DFT results

W3MoC4 [Imm2], dilute Cu solute / r2SCAN / copper heat of solution: 4.07 eV / heat of solution of copper at its solubility limit: 4.07 eV / Cu-induced volume change per dopant atom: -0.9 Å^3 / enthalpy of solution at saturation relative to that from the pure element: 0.00 eV